First-principles data

At the PET-OMAD-S (machine-learned potential) level, BiSbO4 (I41/a) shows a conventional cell volume (24 atoms) of 324.1 Å³.

According to DFT (LDA), MgAg2SiS4 (I-4) has a conventional cell volume (16 atoms) of 326.4 Å³.

At the SevenNet-l3i5 (machine-learned potential) level, tetragonal PdGa₂F₅ (P4/mmm, no. 123) shows a conventional cell volume of 135.7 Å³, a number of formula units Z of 1 and a volume per atom of 16.97 Å³.

According to DFT-r2SCAN, Cs3RuOF5 (I4mm) has a conventional cell volume of 431.8 Å³ and a number of atoms in the cell of 20.